DFT results

According to r²SCAN, CuS3SnY (Pnma) has a conventional cell volume (Z = 4) of 496.1 Å³ and a volume per atom of 20.67 Å³.
According to r2SCAN+rVV10, S4Se4Sn2TaZr (C2/m) has a unit cell volume (24 atoms) of 558.0 Å³.
According to r²SCAN, GePt6Y2 (C2/m) has a unit cell volume of 324.2 Å³, a number of formula units Z of 2 and a volume per atom of 18.01 Å³.
At the PET-OMAD-S (machine-learned potential) level, δ-H2Ti (Fm-3m) shows a cell volume V (Z = 4) of 83.71 Å³.
At the r²SCAN level, CuFe2MnN (P4/mmm) shows a conventional cell volume of 56.29 Å³, a number of formula units Z of 1 and a volume per atom of 11.26 Å³.
At the r2SCAN+rVV10 level, InS2Sb2Se4Zn (P21/m) shows a unit cell volume of 513.0 Å³ and a number of formula units Z of 2.
At the r2SCAN+D3(BJ) level, Al2As5B2In (R3m) shows a unit cell volume (hexagonal axes) of 599.0 Å³ and a number of atoms in the cell of 30.
At the r²SCAN level, Ni12TaTi3 (Im-3m) shows a unit cell volume (Z = 2) of 370.6 Å³.
At the GGA-PBE level, Fe4Si4Zn13 (F-43m) shows a unit-cell volume (84 atoms) of 1222 Å³.
According to PET-MAD-S 1.6 (machine-learned potential), CsHfLi2RbSe4 (P2) has a volume of the unit cell (9 atoms) of 277.3 Å³.
At the vdW-DF-cx level, Lu4S3SeTe3 (C2) shows a unit cell volume of 573.3 Å³, a number of formula units Z of 2 and a volume per atom of 26.06 Å³.
At the GGA-PBEsol level, Mo shows a cell volume (2 atoms) of 30.67 Å³.